* NaCl-type strontium telluride: GGA-PBE volume of the unit cell (8 atoms) 305.7 Å³, volume per atom 38.22 Å³
* TlScSSe (R3m): GGA-PBEsol conventional cell volume (hexagonal axes) 282.9 Å³, number of atoms in the cell 12